Simulation summary

zirconium copper antimonide Zr₅CuSb₃ (P6₃/mcm, #193), 121Sb Mössbauer spectrum / r2SCAN meta-GGA / Sb isomer shift relative to InSb 1.97 mm/s / Sb quadrupole coupling constant -2.47 mm/s / Sb-site Vzz 5.62 ×10²¹ V/m² / quadrupole asymmetry parameter for antimony 0.86
Na2BaCeF8 (I-4m2) / HSE06 hybrid DFT / calculated min. direct gap 4.73 eV / bandgap calculated with spin–orbit coupling (SOC) 4.57 eV / calculated direct band gap with SOC 4.57 eV
C6H8N4O2 (P21/c) / r²SCAN+rVV10 / K0 29 GPa
TiGeTe₆ (C2/m, #12) / HSE06+SOC / σ/τ at zero doping and T = 300 K 0.00029 ×10¹⁸ per Ω m s / σ/τ at zero doping and T = 600 K 0.098 ×10¹⁸ per Ω m s / σ/τ at zero doping and T = 900 K 0.82 ×10¹⁸ per Ω m s
tungsten copper arsenide WCu₃As₄ (P-6m2, #187) / r²SCAN+rVV10 / volume per atom 16.2 Å3/atom
CaCuScTe3 (Pnma) / r²SCAN+rVV10 shifted to the HSE06 gap / calculated absorption onset energy minus bandgap 0.43 eV / threshold energy for direct absorption of 10 per micrometer 2.20 eV / α_dir(589 nm) 5.2 per μm / ideal PCE at 0.5 μm absorber thickness (direct transitions only) 20.7 %
Na2RuO3 (C2/c), (111) surface, ending in O over O and Na3Ru / r2SCAN meta-GGA / m_loc of the uppermost Ru sites 1.04 μ_B
In4BPSb4 (R3m) / PET-OMat-S (machine-learned potential) / volume per atom 31.5 Å3/atom